Computed values

PET-MAD-S 1.6 (machine-learned potential) run on ordered Sr0.5Ca0.5Ag in No. 123 finished: conventional cell volume (4 atoms) = 108.4 Å³